SnS₂ in R-3m by HSE06+D3(BJ) (remark: doubtful: it includes the strain energy of another functional's geometry) -> ΔE vs. 1T structure 0.59 meV/atom